PBEsol predicts that Pb4GeSeTe4 in No. 160 has a unit cell volume (hexagonal axes, Z = 3) of 924.9 Å³.
PBE gives Cd2HgS2Se in P3m1 a volume of the conventional unit cell (6 atoms) of 165.7 Å³.